Simulation summary

Calculations on monoclinic Ca8Bi3Sb3 (calcium bismuth antimonide) (space group C2) with r2SCAN+rVV10 yield a DOS at E_F of 0.66 per eV per atom. With r²SCAN, we obtain for tetragonal Li5HgCd4 intermetallic (space group P4/mmm) a DOS at E_F of 0.31 per eV per atom. With r²SCAN, we obtain for tetragonal Fe2CoPt4Cu intermetallic (space group P4mm) a DOS at E_F of 0.63 per eV per atom. Calculations on La2NiSi2 (space group C2/m) with r²SCAN yield a DOS at E_F of 0.44 per eV per atom. Calculations on monoclinic Ba6Bi2IBr3 (space group C2/m) with r2SCAN+rVV10 yield a DOS at E_F of 0.40 per eV per atom. Calculations on V2Fe3Pt4 (space group C2/m) with r²SCAN yield a DOS at E_F of 0.51 per eV per atom. With r²SCAN, we obtain for hexagonal Nb6NiGa2 intermetallic (space group P-62m) a DOS at E_F of 0.69 per eV per atom. Calculations on tetragonal NiPt5Ag2 intermetallic (space group I4/mmm) with r²SCAN yield a DOS at E_F of 0.81 per eV per atom. Calculations on tetragonal Ti4CoCu intermetallic (space group P4/mmm) with r²SCAN yield a DOS at E_F of 0.56 per eV per atom. Calculations on orthorhombic Ba2Ag3Al intermetallic (space group Fmmm) with r²SCAN yield a DOS at E_F of 0.70 per eV per atom. With r²SCAN, we obtain for tetragonal Y2Cu4GaGe3 (yttrium copper gallium germanide) (space group P-4m2) a DOS at E_F of 0.31 per eV per atom. Calculations on triclinic Pd8BiSb2 (palladium bismuth antimonide) (space group P-1) with r²SCAN yield a DOS at E_F of 0.29 per eV per atom.